| compound | symmetry | method | remark | B/G | v_l [km/s] | transverse acoustic velocity [km/s] | average sound velocity [km/s] | θ_Debye [K] | glass limit of κ_lat [W/m·K] |
|---|---|---|---|---|---|---|---|---|---|
| tetragonal Zr₃Ru₂Pd | P4/mmm | r2SCAN meta-GGA | metallic, and in good metals electrons carry most of the heat | 3.06 | 5.23 | 2.49 | 2.81 | 320 | 0.84 |
| cubic CrGa₄ | Im-3m | r2SCAN meta-GGA | metallic, and in good metals electrons carry most of the heat | 1.37 | 5.65 | 3.44 | 3.80 | 435 | 1.0 |
| trigonal InGaIrO₆ | P-31c | r2SCAN meta-GGA | - | 2.31 | 6.00 | 3.14 | 3.52 | 466 | 1.4 |
| LaBiOTe2 | P4/nmm | r²SCAN+rVV10 | - | 3.13 | 3.31 | 1.57 | 1.76 | 171 | 0.38 |
| orthorhombic Pd₅AuAs₂ | Immm | r2SCAN meta-GGA | metallic, and in good metals electrons carry most of the heat | 5.33 | 4.04 | 1.57 | 1.78 | 208 | 0.62 |
| AsP | P2/m | r²SCAN+rVV10 | metallic, and in good metals electrons carry most of the heat | 1.44 | 3.70 | 2.22 | 2.46 | 261 | 0.58 |
| LaYRhCu | Amm2 | r2SCAN meta-GGA | metallic, and in good metals electrons carry most of the heat | 3.57 | 3.73 | 1.68 | 1.90 | 199 | 0.49 |
| hexagonal ZrCoGa | P-62m | r2SCAN meta-GGA | metallic, and in good metals electrons carry most of the heat | 1.99 | 5.54 | 3.04 | 3.39 | 404 | 1.0 |
| tetragonal Sc₂O₂Te | I4/mmm | r2SCAN meta-GGA | - | 2.16 | 5.57 | 2.98 | 3.33 | 391 | 1.0 |
| rhombohedral SrCuZnAl | R3m | r2SCAN meta-GGA | metallic, and in good metals electrons carry most of the heat | 1.76 | 4.57 | 2.59 | 2.88 | 306 | 0.69 |
| rhombohedral Ti₅Sn₂C₃ | R-3m | r2SCAN meta-GGA | metallic, and in good metals electrons carry most of the heat | 1.41 | 7.15 | 4.32 | 4.77 | 591 | 1.5 |
| tetragonal FeNiCu₂ | P4mm | r2SCAN meta-GGA | metallic, and in good metals electrons carry most of the heat | 2.50 | 5.49 | 2.80 | 3.14 | 416 | 1.2 |
| tetragonal Sc₂FeRh₉ | P4/mmm | r2SCAN meta-GGA | metallic, and in good metals electrons carry most of the heat | 2.14 | 5.82 | 3.12 | 3.49 | 427 | 1.1 |
| tetragonal La₂AlSb₄ | P-4m2 | r²SCAN+rVV10 | metallic, and in good metals electrons carry most of the heat | 1.74 | 4.06 | 2.31 | 2.57 | 248 | 0.51 |
| hexagonal Zr₅Sn₃Se | P6₃/mcm | r2SCAN meta-GGA | metallic, and in good metals electrons carry most of the heat | 1.59 | 5.31 | 3.11 | 3.44 | 368 | 0.83 |
| tetragonal TaZn₁₂ | I4/mmm | r2SCAN meta-GGA | metallic, and in good metals electrons carry most of the heat | 1.83 | 4.78 | 2.69 | 2.99 | 368 | 0.97 |
| orthorhombic Bi₂O₂S | Pnnm | r2SCAN meta-GGA | - | 1.90 | 3.31 | 1.84 | 2.05 | 233 | 0.57 |
| triclinic SbP₄O₁₂ | P-1 | r2SCAN meta-GGA | - | 2.13 | 4.20 | 2.26 | 2.52 | 314 | 0.85 |
| TaNi4Al3 | R-3m | r2SCAN meta-GGA | metallic, and in good metals electrons carry most of the heat | 2.70 | 5.83 | 2.90 | 3.25 | 418 | 1.2 |
| monoclinic Sc₂Cr₄Si₃C₃ | C2/c | r2SCAN meta-GGA | metallic, and in good metals electrons carry most of the heat | 1.28 | 7.69 | 4.76 | 5.24 | 685 | 1.8 |
| tetragonal PtScTaO₆ | P4₂nm | r2SCAN meta-GGA | - | 2.49 | 6.52 | 3.33 | 3.73 | 491 | 1.4 |
| Ag2AuAlF6 | C2/m | r2SCAN meta-GGA | - | 3.17 | 3.52 | 1.66 | 1.87 | 234 | 0.67 |
| tetragonal Y₂Ni₃GaSi₄ | P-4m2 | r2SCAN meta-GGA | metallic, and in good metals electrons carry most of the heat | 2.02 | 6.25 | 3.41 | 3.81 | 457 | 1.2 |
| Sr2Ir3PdSi4 | P-4m2 | r2SCAN meta-GGA | metallic, and in good metals electrons carry most of the heat | 3.81 | 4.54 | 2.00 | 2.26 | 258 | 0.70 |
| trigonal Ba₃LaNb₂O₉ | P-3m1 | r2SCAN meta-GGA | metallic, and in good metals electrons carry most of the heat | 2.09 | 5.80 | 3.13 | 3.50 | 417 | 1.1 |
| rhombohedral Mg₄CuAu₃ | R-3m | r2SCAN meta-GGA | metallic, and in good metals electrons carry most of the heat | 2.75 | 3.77 | 1.86 | 2.09 | 242 | 0.63 |
| Mg2Pt9Bi | P4/mmm | r2SCAN meta-GGA | metallic, and in good metals electrons carry most of the heat | 2.98 | 4.06 | 1.95 | 2.20 | 260 | 0.70 |
| triclinic Ag₂PO₄ | P-1 | r2SCAN meta-GGA | - | 3.03 | 4.08 | 1.96 | 2.20 | 275 | 0.78 |
| LiCaN | Pnma | r2SCAN meta-GGA | - | 1.74 | 7.46 | 4.26 | 4.73 | 583 | 1.5 |
| monoclinic CdGeAsP | Cc | r2SCAN meta-GGA | - | 1.94 | 4.73 | 2.62 | 2.92 | 302 | 0.67 |
| Ba3Ta2O8 | R-3m | r2SCAN meta-GGA | - | 2.70 | 4.12 | 2.05 | 2.30 | 264 | 0.68 |
| CaNi2Sn | R-3m | r2SCAN meta-GGA | metallic, and in good metals electrons carry most of the heat | 2.10 | 4.46 | 2.41 | 2.69 | 296 | 0.71 |